RbNaHg2Br6 (R-3) was studied in r²SCAN+rVV10, where its mean electron effective mass equals 0.57 m_e.
Cs2TiI4 (Fmmm) was studied in r²SCAN+U+rVV10, where its mean electron effective mass equals 5.60 m_e.
CsRbMnBr4 (P21/m) was studied in r²SCAN+U+rVV10, where its mean electron effective mass equals 0.45 m_e.
Within r²SCAN+rVV10, CsRb2Cl3 (P-3m1) is found to have a mean electron effective mass of 0.43 m_e.
Within r²SCAN+D3(BJ), ordered GaSe0.5S0.5 (Cm) is found to have a mean electron effective mass of 0.32 m_e.
Within r²SCAN, La2C2P4ClF (Pm) (remark: doubtful: the gap is so narrow that the bands may be inverted) is found to have a mean electron effective mass of 0.62 m_e.
RbLa2CuS4 (Cmcm) was studied in r²SCAN+rVV10, where its mean electron effective mass equals 0.79 m_e.
Within r²SCAN, BaLa2ZnS5 (I4/mcm) is found to have a mean electron effective mass of 0.58 m_e.
Within BLYP, wurtz-stannite MgCu2SiSe4 is found to have a mean electron effective mass of 0.14 m_e.
Within r²SCAN+rVV10, C24H26Co (P-1) is found to have a mean electron effective mass of 6.10 m_e.
Within r²SCAN+U+rVV10, BaPb2MnBr8 (P2/m) is found to have a mean electron effective mass of 0.79 m_e.
Within r²SCAN+rVV10, Rb3CaGe2Cl9 (P-3m1) is found to have a mean electron effective mass of 0.67 m_e.
Within r²SCAN+U, BaMn(SO4)2 (C2/m) is found to have a mean electron effective mass of 0.61 m_e.
Within r²SCAN, NaSr2AlP3 (C2/m) is found to have a mean electron effective mass of 0.55 m_e.
Nb2Se5 (Pmmn) was studied in rVV10 (remark: doubtful: the gap is so narrow that the bands may be inverted), where its mean electron effective mass equals 0.45 m_e.
LaSF (lanthanum sulfofluoride) (P4/nmm) was studied in r²SCAN, where its mean electron effective mass equals 0.49 m_e.
Mg2FeSbO6 (R3) was studied in r²SCAN+U, where its mean electron effective mass equals 6.50 m_e.
Within r²SCAN, ordered SrS0.2Se0.8 (Immm) (remark: doubtful) is found to have a mean electron effective mass of 0.40 m_e.
Within r²SCAN, W2O3(PO4)2 (P21/m) is found to have a mean electron effective mass of 9.50 m_e.
Within GGA-PBEsol, Sr4Zn4BiAs3F4 (I4mm) is found to have a mean electron effective mass of 0.21 m_e.
KInVCl6 (P-31c) was studied in r²SCAN+U+rVV10, where its mean electron effective mass equals 1.30 m_e.
BeZnGeSiAs4 (I-4) was studied in GGA-PBEsol, where its mean electron effective mass equals 0.30 m_e.
ScIn3S6 (P21/m) was studied in r²SCAN, where its mean electron effective mass equals 1.20 m_e.
Na2NiH4 (I4/mmm) was studied in r²SCAN, where its mean electron effective mass equals 0.59 m_e.
SrHgGeSe4 (Ama2) (P = 3 GPa) was studied in GGA-PBEsol, where its mean electron effective mass equals 0.42 m_e.
Li3TcH7 (P1) was studied in r²SCAN, where its mean electron effective mass equals 3.20 m_e.
Within r²SCAN, Cd3S2Te (Cm) ((001) biaxial strain, ε_∥ = +4.5%, ε_⊥ = 0) is found to have a mean electron effective mass of 0.11 m_e.
Li3CeS3 (R-3) was studied in r²SCAN, where its mean electron effective mass equals 45.00 m_e.
Within r²SCAN+rVV10, matlockite-type calcium fluoride bromide is found to have a mean electron effective mass of 0.75 m_e.
cubic double perovskite Cs2BiCuBr6 was studied in r²SCAN+rVV10, where its mean electron effective mass equals 0.29 m_e.
Within r²SCAN+rVV10, P2S7 (P21/c) is found to have a mean electron effective mass of 1.60 m_e.
MnAl2Te4 (I-4) was studied in r²SCAN+rVV10, where its mean electron effective mass equals 1.50 m_e.